We ran DFT-HSE06 on a N_O center in Ba7Zr(BO3)6 (R-3) (18f site at (0.04, 0.15, 0.38)) and found that its E(1+/0) - E_VBM is 0.83 eV, its E_CBM - E(1+/0) is 4.91 eV, its E(0/1-) - E_VBM is 2.08 eV and its E_CBM - E(0/1-) is 3.66 eV.

When the 121Sb Mössbauer spectrum of Hf4SnC2Sb (P-6m2) is calculated with DFT-r2SCAN, the δ_IS (Sb, rel. to InSb) is 0.56 mm/s, the e²qQ for Sb is 6.98 mm/s, the EFG V_zz (Sb) is -15.9 ×10²¹ V/m² and the asymmetry parameter η of the Sb EFG tensor is 0.00.

When Mg3MnTe4 (P-4m2) is calculated with r2SCAN, with PBEsol+U's ε∞, the static dielectric constant ε_0 is 8.1.

We ran DFT-r2SCAN on Sm2MoO6 (C2/c) (at 300 K) and found that its a-axis κ_ph within one 100 nm crystallite is 2.1 W/m·K, its intragranular κ_lat along the b axis (grain size 100 nm) is 1.9 W/m·K and its lattice thermal conductivity κ_L of an individual 100 nm crystallite along the c axis is 2.6 W/m·K.